Calculated properties

r2SCAN predicts that the strontium platinum tin arsenide Sr₂Pt₄SnAs₃ (#115) has a resistivity times mean free path along worst axis of 21.4 ×10⁻¹⁶ Ω m².
r²SCAN+rVV10 predicts that the cadmium bismuth antimonide CdBiSb (#1) has a states at the Fermi level of 0.37 per eV per atom.
r²SCAN+rVV10 predicts that C₁₈H₁₂CoN₂S₂ (#14) has an elastic constant (C11) of 33.7 GPa, an elastic constant (C12) of 10.8 GPa, an elastic constant (C13) of 9.1 GPa, an elastic constant (C22) of 22.9 GPa, an elastic constant (C23) of 16.8 GPa and an elastic constant (C33) of 21.1 GPa.
r2SCAN gives the cobalt phosphide CoP₂ (#14) (600 K) a frequency below which heat is carried in 100 nm grains (50%) of 175 cm-1 and a frequency below which heat is carried in 100 nm grains (90%) of 279 cm-1.
r²SCAN+rVV10 gives the cubic VN(100)/tetragonal SnO₂(110) interface (remark: this method failed a lab check: work of separation) a work of separation of 1.62 J/m².
r2SCAN gives the gallium chromium selenide GaCrSe₃ (#62) a vibrational free energy (50 K) of 32 meV/atom, a vibrational free energy (100 K) of 28 meV/atom, a vibrational free energy (200 K) of 9 meV/atom, a vibrational free energy (298 K) of -21 meV/atom, a vibrational free energy (600 K) of -154 meV/atom and a vibrational free energy (1000 K) of -391 meV/atom.
mBEEF gives Hf₂Cu₂GeSiAs₂ (#115) a formation energy of -0.5 eV/atom.
BEEF-vdW gives RbCd₄P₂As (#166) ((0001) plane strained biaxially by +0.5%) an energy relative to the unstrained cell of 0.213 meV/atom and a mean in-plane stress, positive in tension of 0.436 GPa.
r2SCAN gives the Zn-Pd-Ag compound ZnPd₂Ag (#225) a formation energy of -0.3 eV/atom.
r²SCAN+rVV10 gives Ac₂OTe₂ (#72) an energy above hull of 21 meV/atom, a cohesive energy of 5.71 eV/atom, a density of 7.84 g/cm³ and a formation energy with spin-orbit coupling of -2.593 eV/atom.
r2SCAN gives non-crystalline cobalt-iron-tantalum-boron (34 at.% Co, 29 at.% Fe, 13 at.% Ta and 24 at.% B) (remark: a learned potential made the glass) a harmonic heat capacity (500 K) of 0.375 J/(g K) and a harmonic heat capacity (600 K) of 0.382 J/(g K).
r2SCAN predicts that W4MoCr (P4/mmm) has a field gradient Vzz (Mo) of 2.82 ×10²¹ V/m², a field gradient's asymmetry (Mo) of 0.00, a quadrupole coupling size (Mo) of 1.50 MHz, a highest NQR line (Mo) of 0.450 MHz, a field gradient Vzz (Cr) of -1.07 ×10²¹ V/m² and a field gradient's asymmetry (Cr) of 0.00.
r²SCAN + SOC gives Sb2O5 (C2/c) (remark: The undoped crystal's own electrons and holes change the coefficient by 10 μV/K or more up to 10¹⁸ per cm³ at 900 K, and the second set's often at heavier doping and lower temperature too. Those values hang on the gap, and on giving electrons and holes the same relaxation time. r2SCAN usually makes a gap too narrow. HSE06 gives these bands a gap of 2.34 eV) a undoped Seebeck coefficient (900 K) of -682 μV/K.
r2SCAN predicts that BaPt4In (F-43m) has a volume of 20 Å³/atom.
optB86b-vdW gives the Ta-Ru compound Ta₂Ru (#123) a volume of 16 Å³/atom.
r2SCAN predicts that Pb₃(PO₄)₂ (#15) has a rms displacement along one axis at 298 K (Pb) of 0.120 Å, a rms displacement along one axis at 298 K (P) of 0.102 Å and a rms displacement along one axis at 298 K (O) of 0.135 Å.